Simulation summary

Formula	Space group	Functional	Result
Sc₂TiAl₃	Imma, no. 74	r2SCAN meta-GGA	scandium 3d occupation number per atom 2.0; EF-referenced center of mass of the occupied Sc 3d partial DOS -1.89 eV; titanium 3d occupation number per atom 3.0; EF-referenced center of mass of the occupied Ti 3d partial DOS -1.60 eV; aluminum 3p occupation number per atom 2.4; EF-referenced center of mass of the occupied Al 3p partial DOS -2.90 eV
Cs₂AuVS₄	Fddd, no. 70	r2SCAN+rVV10	sulfur 3p occupation number per atom 4.7; normalized first moment of the occupied S 3p projected density of states about the VBM -2.69 eV
CeSi₅	Immm, no. 71	r2SCAN meta-GGA	cerium 5d occupation number per atom 2.6; EF-referenced center of mass of the occupied Ce 5d partial DOS -3.18 eV; cerium 4f occupation number per atom 1.1; EF-referenced center of mass of the occupied Ce 4f partial DOS -0.61 eV; silicon 3p occupation number per atom 2.6; EF-referenced center of mass of the occupied Si 3p partial DOS -3.92 eV
Sr₃Pt₂Ga₄	C2/m, no. 12	r2SCAN meta-GGA	platinum 5d occupation number per atom 9.1; EF-referenced center of mass of the occupied Pt 5d partial DOS -3.27 eV; gallium 4s occupation number per atom 1.4; EF-referenced center of mass of the occupied Ga 4s partial DOS -6.22 eV; gallium 4p occupation number per atom 2.5; EF-referenced center of mass of the occupied Ga 4p partial DOS -2.27 eV
SrCa₇Mn₇TiO₂₂	Cm, no. 8	r2SCAN+U	manganese 3d occupation number per atom 4.9; EF-referenced center of mass of the occupied Mn 3d partial DOS -4.58 eV; titanium 3d occupation number per atom 2.1; EF-referenced center of mass of the occupied Ti 3d partial DOS -4.75 eV; oxygen 2p occupation number per atom 5.1; EF-referenced center of mass of the occupied O 2p partial DOS -3.57 eV
Rb₂UTe₃O₁₂	R-3m, no. 166	r2SCAN meta-GGA	tellurium 5s occupation number per atom 0.8; EF-referenced center of mass of the occupied Te 5s partial DOS -11.16 eV; tellurium 5p occupation number per atom 1.2; EF-referenced center of mass of the occupied Te 5p partial DOS -7.84 eV; oxygen 2p occupation number per atom 4.8; EF-referenced center of mass of the occupied O 2p partial DOS -4.62 eV
Hf₆RhIn₂	P-62m, no. 189	r2SCAN meta-GGA	indium 5p occupation number per atom 2.5; EF-referenced center of mass of the occupied In 5p partial DOS -2.45 eV
Mg₂CuAg	Fm-3m, no. 225	r2SCAN meta-GGA	copper 3d occupation number per atom 9.9; EF-referenced center of mass of the occupied Cu 3d partial DOS -3.02 eV; silver 4d occupation number per atom 9.9; EF-referenced center of mass of the occupied Ag 4d partial DOS -5.57 eV